First-principles data

Task: estimate the r2SCAN meta-GGA result for MgLi3 (Pm-3m) (remark: doubtful).
Answer: average Fermi velocity 8.031 10⁵ m/s

Task: estimate the GGA-PBEsol result for Eu2STe (P4/mmm, no. 123) (uniaxial [100] strain of +3%).
Answer: average Fermi velocity 0.548 10⁵ m/s, spin polarisation of the electronic states near the Fermi level 95.03 %, largest single-site spin moment (m_max) 6.588 μ_B, energy relative to the unstrained structure 4.720 meV per atom and applied uniaxial stress (σ > 0 for tension) 1.915 GPa